Simulation summary

Within DFT (r2SCAN), NbCo₂Cu (P4/mmm) is found to have a magnitude of CQ(Co) of 27.5 MHz, a highest ν_NQR(Co) of 5.89 MHz and a Cu-site Vzz of -0.02 ×10²¹ V/m².
C₆H₃ClF₃NO (P2₁/c) was studied in r²SCAN+rVV10, where its magnitude of CQ(N) equals 1.83 MHz, its highest ν_NQR(N) equals 1.74 MHz, its Cl-site Vzz equals 36.4 ×10²¹ V/m², its EFG asymmetry parameter η at the Cl site equals 0.13, its magnitude of CQ(Cl) equals 71.9 MHz and its highest ν_NQR(Cl) equals 36.0 MHz.
Within DFT (r2SCAN), Y2Ag2Al (Immm) is found to have a magnitude of CQ(Al) of 3.16 MHz and a highest ν_NQR(Al) of 0.947 MHz.
BaSrAuSi₃ (Fmmm) was studied in DFT (r2SCAN), where its magnitude of CQ(Sr) equals 18.1 MHz and its highest ν_NQR(Sr) equals 3.00 MHz.